Computed values

When Ba2NiUO6 (Fm-3m) is calculated with r²SCAN+U, quasi-harmonic to first order, at constant pressure, with the electrons' part, if any, the r2SCAN+U isobaric heat capacity at 300 K is 215 J/(mol K).
We ran r²SCAN+rVV10 on C10H8CdN6S2 (Cmce) and found that its vibrational contribution to the entropy at 50 K is 57 J/(mol K), its vibrational contribution to the entropy at 100 K is 146 J/(mol K), its vibrational contribution to the entropy at 200 K is 284 J/(mol K), its vibrational contribution to the entropy at 298 K is 392 J/(mol K), its vibrational contribution to the entropy at 600 K is 653 J/(mol K) and its vibrational contribution to the entropy at 1000 K is 910 J/(mol K).
When TbTaO4 (terbium tantalate) (P2/c) is calculated with r2SCAN, the C_V at 50 K is 19.2 J/(mol K), the C_V at 100 K is 49.2 J/(mol K), the C_V at 200 K is 90.6 J/(mol K), the C_V at 298 K is 113.4 J/(mol K), the C_V at 600 K is 138.0 J/(mol K) and the C_V at 1000 K is 145.2 J/(mol K).
When ScZr2Sn (P4/mmm) is calculated with r2SCAN, the formation energy relative to the convex hull is 72 meV/atom, the cohesive energy is 5.07 eV per atom, the N(E_F) is 1.16 per eV per atom, the band-structure Sommerfeld coefficient γ_band is 10.92 mJ/(mol K²), the calculated density is 6.43 g/cm³ and the heat of formation with spin-orbit effects included is -0.398 eV per atom.
We ran r2SCAN on TiMnFeSn (F-43m) and found that its formation energy relative to the convex hull is 27 meV/atom, its cohesive energy is 4.14 eV per atom, its N(E_F) is 0.43 per eV per atom, its band-structure Sommerfeld coefficient γ_band is 4.04 mJ/(mol K²), its calculated density is 7.37 g/cm³ and its heat of formation with spin-orbit effects included is -0.179 eV per atom.
When Zr3RhN (Cmcm) is calculated with r²SCAN, harmonic, the ratio of upper to lower edge energy of the lowest-energy phonon gap with the r2SCAN meta-GGA (taken as 1 if gapless) is 1.53, the E_ZPE (r2SCAN) is 40.4 meV/atom and the vibrational entropy S_vib at 298 K (r2SCAN) is 143.0 J/(mol K).
We ran r2SCAN on Zr2AuIn (P4/mmm) and found that its formation energy relative to the convex hull is 23 meV/atom, its cohesive energy is 4.79 eV per atom, its N(E_F) is 0.73 per eV per atom, its band-structure Sommerfeld coefficient γ_band is 6.88 mJ/(mol K²), its calculated density is 9.91 g/cm³ and its heat of formation with spin-orbit effects included is -0.514 eV per atom.
We ran r2SCAN on Ca2Rh5B4 (Fmmm) and found that its vibrational contribution to the entropy at 50 K is 16 J/(mol K), its vibrational contribution to the entropy at 100 K is 69 J/(mol K), its vibrational contribution to the entropy at 200 K is 176 J/(mol K), its vibrational contribution to the entropy at 298 K is 261 J/(mol K), its vibrational contribution to the entropy at 600 K is 433 J/(mol K) and its vibrational contribution to the entropy at 1000 K is 569 J/(mol K).
When Ca2Mg3Cu2Ga (Cm) is calculated with r2SCAN, the formation energy relative to the convex hull is 85 meV/atom, the cohesive energy is 2.64 eV per atom, the N(E_F) is 0.34 per eV per atom, the band-structure Sommerfeld coefficient γ_band is 6.40 mJ/(mol K²) and the calculated density is 3.32 g/cm³.
When HfRh6Sb (P4/mmm) is calculated with r2SCAN, the formation energy relative to the convex hull is 4 meV/atom, the cohesive energy is 5.72 eV per atom, the N(E_F) is 0.56 per eV per atom, the band-structure Sommerfeld coefficient γ_band is 10.56 mJ/(mol K²), the calculated density is 12.64 g/cm³ and the heat of formation with spin-orbit effects included is -0.523 eV per atom.
We ran PBEsol+DMFT on ZnVN2 (R-3m) and found that its Sommerfeld coefficient γ is 8.924 mJ/(mol K²).
We ran r²SCAN+U on cotunnite-type manganese difluoride (MnF2) and found that its C_V at 50 K is 11.1 J/(mol K), its C_V at 100 K is 32.7 J/(mol K), its C_V at 200 K is 57.0 J/(mol K), its C_V at 298 K is 65.7 J/(mol K), its C_V at 600 K is 72.3 J/(mol K) and its C_V at 1000 K is 73.8 J/(mol K). Measurements on MnF2 (P42/mnm) find a heat capacity of 67.99 J/(mol K) (298 K).
We ran r2SCAN on beta-divanadium nitride (V2N) (P-31m) and found that its C_V at 50 K is 3.6 J/(mol K), its C_V at 100 K is 19.2 J/(mol K), its C_V at 200 K is 43.2 J/(mol K), its C_V at 298 K is 55.8 J/(mol K), its C_V at 600 K is 69.0 J/(mol K) and its C_V at 1000 K is 72.6 J/(mol K).
When Lu2B4O9 (P-1) is calculated with a learned potential, harmonic, at constant volume, without any electrons' part, on a structure that the potential relaxed and DFT didn't, the constant-volume heat capacity C_V at 298 K (MLIP, harmonic approximation) is 208 J/(mol K).
When TaNbNi2 (P4/mmm) is calculated with PET-OMAD-S (machine-learned potential), the wavenumber of the lowest-lying optical phonon at the Brillouin zone centre (negative if imaginary) is 115.8 cm^-1, the linear CTE α_avg (300 K) is 11.14 10⁻⁶/K, the heat-capacity-weighted average of the mode Grüneisen parameters at 300 K is 2.341, the C_p at 300 K is 97.08 J/(mol K) and the S_298.15 is 136.28 J/(mol K).
When amorphous Hf53Al39Nb8 oxide is calculated with r²SCAN+rVV10 (remark: a learned potential made the glass), the vibrational entropy at 300 K is 2.12 k_B per atom and the vibrational zero-point energy is 76.3 meV/atom.